First-principles data

Al<sub>2</sub>Fe<sub>3</sub>B<sub>2</sub>(110) surface in Cmmm, film thickness 5.7 Å
functional: r²SCAN
remark: doubtful: it includes the strain energy of another functional's geometry
surface energy: 2.8 J m⁻²

In<sub>2</sub>RhGd(001) surface in Cmcm, In termination above GdRh
functional: r²SCAN
surface energy: 1.2 J m⁻²